Calculated properties

DFT-r2SCAN gives Hf₃BN₅ in Pbam an enthalpy of formation of -1.70 eV/atom.

r²SCAN+rVV10 with dielectric-dependent hybrid r²SCAN band edges predicts that P6₃mc ZnO (101̄0) deposited on R3̄c Al₂O₃ (011̄2) (remark: this method missed its lab check) has a conduction band lineup (film measured from the substrate) of -4.83 eV.